intermetallic VMo7 [P4/mmm]
functional: HSE06 hybrid DFT
bulk modulus K: 281 GPa

SnIBr [Pnma]
functional: r2SCAN+rVV10
bulk modulus K: 15 GPa

iron ruthenium aluminum boride (FeRu4AlB2) [P-6m2]
functional: r2SCAN meta-GGA
bulk modulus K: 250 GPa

intermetallic Ti5Ir [P4/mmm]
functional: PET-OMAD-S (machine-learned potential)
bulk modulus K: 123 GPa